First-principles data

tetrataenite (FeNi); r2SCAN meta-GGA; permittivity at 633 nm (ε1): -4.2; permittivity at 633 nm (ε2): 32